Computed values

Q: What does r²SCAN+U give for Fe2(HPO3)F2 (Pnma)?
A: The average QTAIM atomic volume of Fe is 9.8 Å3, the average QTAIM atomic volume of H is 8.5 Å3, the average QTAIM atomic volume of P is 3.7 Å3, the average QTAIM atomic volume of O is 14.4 Å3 and the average QTAIM atomic volume of F is 13.2 Å3.

Task: estimate the r²SCAN+rVV10 result for Nd3N2SeBr (Pnma, No. 62).
Answer: average QTAIM atomic volume of Nd 20.5 Å3, average QTAIM atomic volume of N 17.4 Å3, average QTAIM atomic volume of Se 38.8 Å3 and average QTAIM atomic volume of Br 35.3 Å3

Q: What does r²SCAN+rVV10 give for Sn4SbTe7 (P-3m1, No. 164)?
A: The average QTAIM atomic volume of Sn is 24.2 Å3, the average QTAIM atomic volume of Sb is 25.6 Å3 and the average QTAIM atomic volume of Te is 37.5 Å3.

Task: estimate the r2SCAN meta-GGA result for Rh2IrPt9 (P4/mmm, No. 123).
Answer: average QTAIM atomic volume of Rh 13.4 Å3, average QTAIM atomic volume of Ir 14.9 Å3 and average QTAIM atomic volume of Pt 15.3 Å3

Task: estimate the r2SCAN meta-GGA result for NaAg2InF8 (I422, No. 97).
Answer: average QTAIM atomic volume of Na 8.0 Å3, average QTAIM atomic volume of Ag 15.4 Å3, average QTAIM atomic volume of In 10.8 Å3 and average QTAIM atomic volume of F 13.1 Å3

Task: estimate the r2SCAN meta-GGA result for Sr2Pt4AgGa3 (P-4m2, No. 115).
Answer: average QTAIM atomic volume of Sr 17.6 Å3, average QTAIM atomic volume of Pt 24.9 Å3, average QTAIM atomic volume of Ag 18.9 Å3 and average QTAIM atomic volume of Ga 15.0 Å3

Q: What does r²SCAN+rVV10 give for LaY2ScAs4 (P2/m, No. 10)?
A: The average QTAIM atomic volume of La is 21.2 Å3, the average QTAIM atomic volume of Y is 15.7 Å3, the average QTAIM atomic volume of Sc is 12.2 Å3 and the average QTAIM atomic volume of As is 33.3 Å3.

Q: What does r2SCAN meta-GGA give for Cd5(BO3)3F (Cm, No. 8)?
A: The average QTAIM atomic volume of Cd is 14.4 Å3, the average QTAIM atomic volume of B is 1.6 Å3, the average QTAIM atomic volume of O is 13.9 Å3 and the average QTAIM atomic volume of F is 14.4 Å3.